Formula  Symmetry  Case  Method  Total magnetic moment per atom [μB/atom]
Fe4Ni2AlGa  P-4m2  1/1 superlattice  LDA  1.1
Ti6SiC4  P63/mmc  -  r²SCAN  0.0
KMg3Sn2Sb3O15  P-3  -  r²SCAN+rVV10  0.0
K3SrHf2W2O12  P-4m2  -  r²SCAN+rVV10  0.0